Computed values

rMS-RPBEl gives calcium disulfide (space group No. 140) a unit-cell volume (Z = 4) of 263.8 Å³ and a volume per atom of 21.99 Å³. r2SCAN meta-GGA gives SrCu6Ga6 (space group Immm) a unit-cell volume (Z = 2) of 386.1 Å³. r2SCAN meta-GGA predicts that Si₃As₂O₉ (space group No. 176) has a unit-cell volume of 380.2 Å³ and a number of formula units Z of 2. r2SCAN+U gives ludwigite-type Ni₂MnO₅B a unit-cell volume of 338.0 Å³, a number of atoms in the cell of 36 and a volume per atom of 9.390 Å³. rev-vdW-DF2 gives silver cyanide (space group No. 183) a unit-cell volume of 52.41 Å³ and a number of atoms in the cell of 3. MACE-MPA-0 (machine-learned potential) predicts that Co₄Lu₂GdLaSi₄ (space group No. 44) has a unit-cell volume (24 atoms) of 426.5 Å³. PET-OMat-S (machine-learned potential) gives Zn₂PbCs₂S₄ (space group No. 12) a unit-cell volume (Z = 2) of 516.4 Å³. r2SCAN meta-GGA predicts that YAlO3 (space group R-3c) has a unit-cell volume (hexagonal axes, 30 atoms) of 304.1 Å³ and a volume per atom of 10.14 Å³. r2SCAN meta-GGA gives ZnIrNb₂ (space group No. 123) a unit-cell volume (Z = 1) of 63.82 Å³. DFT (PBEsol) gives Mn2Ni3Zn (space group P4/mmm) a unit-cell volume of 140.2 Å³ and a number of formula units Z of 2. MACE-MPA-0+D3(BJ) (machine-learned potential) predicts that InGa3Sb4 (space group P-43m) has a unit-cell volume (8 atoms) of 241.6 Å³. r2SCAN+rVV10 gives Sc3SiO (space group P4/mbm) a unit-cell volume of 159.1 Å³ and a number of atoms in the cell of 10. r2SCAN+D3(BJ)-ATM gives RbCsTe (space group No. 216) a unit-cell volume of 661.7 Å³ and a number of formula units Z of 4. r2SCAN+rVV10 predicts that Ta₅OsSe₃ (space group No. 59) has a unit-cell volume of 335.2 Å³ and a number of formula units Z of 2. PET-OMat-S (machine-learned potential) gives CrRbSe₂ (space group No. 160) a unit-cell volume (hexagonal axes) of 327.0 Å³ and a number of atoms in the cell of 12. r2SCAN+rVV10 gives SbBO₆Te (space group No. 4) a unit-cell volume of 233.5 Å³ and a number of atoms in the cell of 18. PET-OMat-S (machine-learned potential) gives CuK₂As (space group No. 63) a unit-cell volume (Z = 4) of 455.9 Å³. HSE06 hybrid DFT gives Co₃Mn (space group No. 221) a unit-cell volume (4 atoms) of 49.66 Å³. r2SCAN meta-GGA predicts that Mn2MoGa (space group I4/mmm) has a unit-cell volume (Z = 2) of 114.6 Å³. DFT (PBE) predicts that bismuth tellurobromide (space group No. 156) has a unit-cell volume of 118.2 Å³, a number of formula units Z of 1 and a volume per atom of 39.39 Å³. PET-OMat-S (machine-learned potential) gives LiPSe₂ (space group No. 12) a unit-cell volume (Z = 4) of 345.4 Å³. DFT-LDA predicts that tungsten phosphide (space group No. 187) has a unit-cell volume (Z = 1) of 28.18 Å³. r2SCAN meta-GGA gives Al₉PtBa (space group No. 194) a unit-cell volume (22 atoms) of 422.0 Å³. r2SCAN meta-GGA predicts that InGa₄As₃Bi₂ (space group No. 160) has a unit-cell volume (hexagonal axes, Z = 3) of 825.1 Å³. PET-OMat-S (machine-learned potential) gives GaIn₇NSb₇ (space group No. 8) a unit-cell volume of 1038 Å³ and a number of atoms in the cell of 32. SevenNet-l3i5 (machine-learned potential) predicts that GaCsCl₃ (space group No. 2) has a unit-cell volume (10 atoms) of 384.6 Å³. r2SCAN meta-GGA predicts that PtCo₂Na₂Te₆ (space group No. 162) has a unit-cell volume of 292.5 Å³ and a number of atoms in the cell of 11. r2SCAN meta-GGA predicts that YCaAsS (space group No. 160) has a unit-cell volume (hexagonal axes) of 291.1 Å³ and a number of atoms in the cell of 12. PET-OMat-S (machine-learned potential) predicts that PbSnTe2 (space group R3m) has a unit-cell volume (hexagonal axes) of 429.7 Å³ and a number of formula units Z of 3. r2SCAN+D3(BJ) predicts that ordered In₀.₇₅Ga₀.₂₅Se (space group No. 156) has a unit-cell volume (8 atoms) of 226.1 Å³. DFT (PBEsol) predicts that ordered Cd₀.₆Hg₀.₄S₀.₂Te₀.₈ (space group No. 1) (remark: doubtful: it relaxed to a cell whose proportions differ from the given one's by over 8%) has a unit-cell volume of 321.9 Å³ and a number of atoms in the cell of 10. r2SCAN meta-GGA gives Ca4AsBr5 (space group C2/m) a unit-cell volume of 628.2 Å³ and a number of atoms in the cell of 20.